{"compound": "GeOs", "space_group": "P213", "method": "DFT-LDA", "remark": "doubtful", "average electron effective mass [m_e]": 4.42}
{"compound": "Br5HfITl2", "space_group": "I4mm", "method": "r²SCAN+rVV10", "average electron effective mass [m_e]": 1.11}
{"compound": "C22H26O6S", "space_group": "Amm2", "method": "r²SCAN+rVV10", "average electron effective mass [m_e]": 9.50}
{"compound": "Y2ScAlS6", "space_group": "R3", "method": "r2SCAN meta-GGA", "average electron effective mass [m_e]": 1.30}
{"compound": "SiO2", "space_group": "P6222", "measured": "SiO2 (amorphous): electron mass 0.5 m_e (film, tunnelling effective mass, thermally grown thin oxide, Fowler-Nordheim tunnelling)", "method": "r2SCAN meta-GGA", "average electron effective mass [m_e]": 0.52}
{"compound": "La3CeO6", "space_group": "R-3", "method": "r²SCAN+U", "average electron effective mass [m_e]": 0.63}
{"compound": "C10H22Cl4Se2Sn", "space_group": "C2/c", "system": "pressurized to 1 GPa", "method": "r²SCAN+D3(BJ)", "remark": "doubtful", "average electron effective mass [m_e]": 4.21}
{"compound": "Ge2LuO7Y", "space_group": "C2", "method": "r2SCAN meta-GGA", "average electron effective mass [m_e]": 0.43}